Task: estimate the PBE+D3(BJ) result for zinc tungsten oxide (ZnWO4) in C2/c.
Answer: unit-cell volume 297.7 Å³ and number of formula units Z 4

Q: What does PBE give for sodium strontium indium phosphide (NaSrIn3P4) in P-43m?
A: The volume of the conventional unit cell (Z = 1) is 255.5 Å³.

Task: estimate the vdW-DF2 result for GeRu4Si3Sr2 in Amm2.
Answer: unit cell volume 407.6 Å³ and number of formula units Z 2

Task: estimate the rigid-ion Morse (force field) result for barium titanium zirconium oxide (Ba3Ti2ZrO9) in Cmmm.
Answer: volume of the conventional unit cell (Z = 2) 404.0 Å³ and volume per atom 13.47 Å³

Q: What does MS2 give for eta-Ni2OTi4?
A: The volume of the conventional unit cell is 1427 Å³ and the number of atoms in the cell is 112.

Q: What does r2SCAN+D4 give for HfI7TaTe in P-1?
A: The conventional cell volume (Z = 2) is 790.8 Å³ and the volume per atom is 39.54 Å³.

Q: What does PBEsol give for sodium oxide (NaO) in C2/m?
A: The unit cell volume is 109.7 Å³, the number of atoms in the cell is 8 and the volume per atom is 13.72 Å³.

Q: What does HSE06 give for Hg2MgSeTe2 in P3m1?
A: The unit cell volume is 196.8 Å³ and the number of formula units Z is 1.

Task: estimate the HSE06 result for ordered PbSe0.5S0.5 in R-3m.
Answer: unit-cell volume (hexagonal axes, 12 atoms) 336.2 Å³ and volume per atom 28.02 Å³

Task: estimate the LDA result for beryllium iron silicide (BeFe2Si) in P4/mmm.
Answer: cell volume V 37.07 Å³ and number of formula units Z 1

Task: estimate the r²SCAN result for ordered AlAs0.5Sb0.5 in P3m1.
Answer: cell volume V 104.4 Å³ and number of atoms in the cell 4

Task: estimate the HSE06 result for rubidium strontium arsenide (RbSrAs) in F-43m.
Answer: cell volume (Z = 4) 466.3 Å³